Interstitial O next to interstitial O in β-Ga2O3 (space group C2/m) was studied in r²SCAN, where its metastable transition level above valence band (+2/+1) equals 0.21 eV, its metastable transition level above valence band (+1/0) equals 0.66 eV, its metastable transition level above valence band (0/-1) equals 2.16 eV and its metastable transition level above valence band (-1/-2) equals 1.69 eV.